[PBEsol] Ca2CdTeO6 [#225]: unit cell volume (40 atoms) = 539.0 Å³
[r2SCAN] ThPtAsN [P4/nmm]: volume of the conventional unit cell = 148.2 Å³, number of formula units Z = 2
[r2SCAN+U] Mn5SiO12 [#2]: cell volume = 161.8 Å³, number of atoms in the cell = 18, volume per atom = 8.990 Å³
[PBEsol] Ba3S2Te [#164]: unit cell volume (6 atoms) = 209.7 Å³, volume per atom = 34.95 Å³
[r2SCAN] Ca2Te3O8 [#15]: volume of the conventional unit cell (Z = 4) = 965.1 Å³
[PBEsol] RbC2N3 [Pbcm]: volume of the unit cell (24 atoms) = 422.4 Å³, volume per atom = 17.60 Å³
[r2SCAN+U] CeYb3ThO5 [R3m]: unit cell volume (hexagonal axes) = 449.4 Å³, number of formula units Z = 3
[PBE+D3(BJ)] In4Te2SeS [#156]: unit cell volume = 251.5 Å³, number of formula units Z = 1
[PBEsol] AlCu3 [#187]: volume of the unit cell = 48.92 Å³, number of atoms in the cell = 4
[vdW-DF] ScCuSe2 [#12]: unit cell volume (Z = 4) = 364.0 Å³
[PBEsol] PbCu3Te2Se2 [#42]: unit-cell volume = 799.8 Å³, number of formula units Z = 4
[r2SCAN] Fe2SiN3 [#36]: volume of the unit cell = 254.4 Å³, number of atoms in the cell = 24, volume per atom = 10.60 Å³
[r2SCAN+D3(BJ)] SiBr4 [C2/c]: unit-cell volume (20 atoms) = 669.7 Å³
[r2SCAN] Nb2CrMn [#123]: volume of the unit cell = 58.24 Å³, number of formula units Z = 1
[PBE] simple cubic Bi: volume of the unit cell = 35.14 Å³, number of atoms in the cell = 1, volume per atom = 35.14 Å³
[r2SCAN+rVV10] RbMg4AsP2 [#123]: volume of the unit cell = 197.3 Å³, number of atoms in the cell = 8
[r2SCAN] CaBiSe2Br [#12]: unit-cell volume (20 atoms) = 614.7 Å³, volume per atom = 30.73 Å³
[HSE06] Ti6Al3CN2 [#8]: unit cell volume = 316.2 Å³, number of atoms in the cell = 24
[PBEsol] Cd8La2LiZn [#25]: conventional cell volume (12 atoms) = 267.1 Å³
[r2SCAN+rVV10] CeMgF6 [#148]: conventional cell volume (hexagonal axes, 24 atoms) = 340.8 Å³
[r2SCAN+U] Sc2GaTiO5 [#8]: unit-cell volume = 1915 Å³, number of formula units Z = 16, volume per atom = 13.30 Å³
[PBEsol] ordered Pt3Si0.25Ge0.75 [#8]: volume of the unit cell (32 atoms) = 478.5 Å³, volume per atom = 14.95 Å³
[HSE06] IrPtAl2 [#65]: volume of the unit cell (8 atoms) = 110.8 Å³
[PET-OMAD-S (machine-learned potential)] Zr2Nb4C3 [#164]: cell volume (9 atoms) = 132.2 Å³, volume per atom = 14.68 Å³
[rev-vdW-DF2] Sn2TiTe5Se [#8]: cell volume V = 533.6 Å³, number of formula units Z = 2, volume per atom = 29.64 Å³
[HSE06] Al4GaN3As2 [#1]: unit cell volume = 144.7 Å³, number of formula units Z = 1, volume per atom = 14.47 Å³
[rVV10] PbO [#62]: volume of the unit cell = 156.1 Å³, number of formula units Z = 4, volume per atom = 19.51 Å³
[PBEsol] Cu2ZnPbO4 [C2/m]: unit cell volume (16 atoms) = 212.9 Å³
[r2SCAN+rVV10] Y8GaSb3Te4 [R-3m]: unit-cell volume (hexagonal axes, Z = 3) = 1393 Å³
[BEEF-vdW] CsIrS2 [P63/mmc]: cell volume = 184.5 Å³, number of atoms in the cell = 8, volume per atom = 23.06 Å³
[LDA] LaW2SiGeC [#99]: unit-cell volume = 96.17 Å³, number of atoms in the cell = 6
[r2SCAN] LaPt4Ga [#187]: cell volume = 111.7 Å³, number of atoms in the cell = 6